Simulation summary

Calculations on CaNiO3 in Pnma with r²SCAN yield a unit cell volume of 201.0 Å³ and a number of formula units Z of 4.